First-principles data

SrAlF5 (space group P21/c)
functional: r2SCAN + SOC
spin-orbit-induced spin splitting in the valence band: 0.00 meV
spin-splitting parameter α of the valence band: 0.00 eV Å
CB spin splitting: 0.00 meV
k-linear conduction-band spin-splitting coefficient: 0.00 eV Å

Sr-Ni-Au compound Sr2Ni2Au (space group Immm, orthorhombic)
functional: r2SCAN meta-GGA
theoretical E_g (with SOC): 0.00 eV

SrSb2O6(10-12) [P-31m]/BaO2(001) [I4/mmm]
functional: r2SCAN+rVV10
work of separation (WoS): 0.693 J m⁻²
shortest nearest-neighbor distance across the interface: 2.11 Å
interface dipole potential step ΔV: 1.31 eV

Sr-Ca-Al compound Sr3CaAl8 (space group R3m, rhombohedral)
functional: r2SCAN meta-GGA
Sr 4d contribution to N(E_F) in states per eV per Sr atom: 0.44
Ca 3d contribution to N(E_F) in states per eV per Ca atom: 0.39
Al 3p contribution to N(E_F) in states per eV per Al atom: 0.36

HfNbGa6 (space group P4/mmm)
functional: r2SCAN meta-GGA
unscreened intraband plasma energy: 3.45 eV
minimum unscreened plasma energy over polarizations: 3.06 eV
lowest plasmon energy: 15.71 eV
fraction of incident sunlight absorbed by an opaque specimen: 46 %
visible light transmittance of a 10 nm film: 14 %
spectral width of the indefinite-permittivity range: 0.00 eV

Pd6ZnSb (palladium zinc antimonide) (space group P4/mmm, tetragonal)
functional: r2SCAN meta-GGA
unscreened intraband plasma energy: 3.87 eV
minimum unscreened plasma energy over polarizations: 3.69 eV
plasmonic FOM (−Re ε/Im ε) at 633 nm: 0.31
fraction of incident sunlight absorbed by an opaque specimen: 36 %
visible light transmittance of a 10 nm film: 16 %
spectral width of the indefinite-permittivity range: 0.00 eV

Cs2Ca2AsSb (space group P4mm, tetragonal)
functional: GGA-PBEsol
formation energy from the elements: -0.85 eV/atom

Na10CaSi12 (sodium calcium silicide) (space group I-43m, cubic)
functional: r2SCAN meta-GGA
formation energy from the elements: -0.10 eV/atom

RaCmCl5 (space group C2/c, monoclinic)
functional: r2SCAN+rVV10
density of states effective mass for electrons: 18 m0
effective density of states at the conduction band edge at room temperature: 2e+21 per cm³
energy distance to the next-lowest conduction band with the same spin orientation: 0.00 eV
energy offset to the CBM of the other spin channel: 0.84 eV
effective hole mass: 1.7 m0
effective hole mass for density of states calculations: 1.2 m0

Sr2NiRuO6 (strontium nickel ruthenium oxide) (space group I4/m, tetragonal)
functional: r2SCAN+U
Ru–O nearest-neighbor distance: 1.91 Å
Ni–O nearest-neighbor distance: 2.02 Å
Sr–O nearest-neighbor distance: 2.60 Å

P212121 BaGeO3(001) on I-42m Cu2ZnSiTe4(001)
functional: r2SCAN+rVV10 with HSE06 band edges
valence-band offset (BaGeO3 minus Cu2ZnSiTe4): -3.38 eV
conduction-band offset (BaGeO3 minus Cu2ZnSiTe4): 1.24 eV

SrSiTeO6 (space group P312), neutral O vacancy, O-rich
functional: r2SCAN+rVV10
E_f: 3.23 eV